First-principles data

Crystal & Space group & Functional & Formation energy from the elements [eV/atom] \\
\hline
Mn2 Nb3 O12 V1 & #7 & r2SCAN+U & -2.72 \\